Simulation summary

According to r2SCAN with HSE06 band edges, Mg substituting for Na (MgNa) in Na$_2$Te$_2$O$_5$ (C2/c, #15) (8f (0.05, 0.02, 0.41), growth conditions giving the lowest defect formation energy) has a formation energy with Fermi level at valence band top (charge +1) of -1.20 eV, a formation energy with Fermi level at valence band top (charge 0) of 1.71 eV and a formation energy with Fermi level at valence band top (charge -1) of 4.80 eV.
At the HSE06+D3 level, MoNb$_2$O$_7$ (C2/c, #15) (remark: the magnetic order is undecided) shows a net magnetic moment of 0.2 μB per atom.
At the r2SCAN+rVV10 level, a vertical BiOI/GaGeTe heterostructure of monolayers shows a binding energy of 11.82 meV/Å² and a spacing of 3.831 Å.
According to r²SCAN, FeGeOTe (P4/nmm, #129) has a nearest neighbours (Fe–O) of 2.05 Å and a nearest neighbours (Ge–Te) of 2.82 Å.
At the r²SCAN level, AlSrSi (P$\bar{6}$m2, #187) shows a resistivity times mean free path along worst axis of 28.7 ×10⁻¹⁶ Ω m².
According to r2SCAN shifted to the HSE06 gap, Gd2(CN2)NI (Cmmm) has a calculated onset above band gap of 0.72 eV, an onset of direct absorption at 10 per μm of 4.08 eV, a direct absorption at 589 nm of 0.00 per μm and an efficiency of an ideal solar cell 0.5 μm thick by direct absorption of 2.2 %.
At the r²SCAN level, Y3Mg3RhIr2 (P-62m) shows a states at the Fermi level per eV per atom of its element (Y 4d) of 0.62, a states at the Fermi level per eV per atom of its element (Rh 4d) of 0.23 and a states at the Fermi level per eV per atom of its element (Ir 5d) of 0.32.
According to r²SCAN, OsGaLi$_4$O$_6$ (C2, #5) has a mean Bader basin volume (Li) of 2.9 Å³, a mean Bader basin volume (Ga) of 6.9 Å³, a mean Bader basin volume (Os) of 10.6 Å³ and a mean Bader basin volume (O) of 13.0 Å³.
At the r2SCAN on a learned potential's paths level, Ca vacancy diffusion in calciotantite (Ta$_4$CaO$_{11}$) (ion charge: 2, path: the easiest) shows a migration barrier of 1.95 eV.
According to r2SCAN+rVV10, Sc$_3$SeBr$_4$Cl$_3$ (P3m1, #156) has a mean electron effective mass of 2.00 electron masses.
According to r²SCAN, BaSbF5 (Pbcm) has a Frohlich mass (hole) of 2.7 m_e and a Frohlich mass (electron) of 0.74 m_e.
At the r²SCAN level, Fe2Rh3Pt4 (C2/m) shows a mean Bader basin volume (Fe) of 9.7 Å³, a mean Bader basin volume (Rh) of 14.2 Å³ and a mean Bader basin volume (Pt) of 16.5 Å³.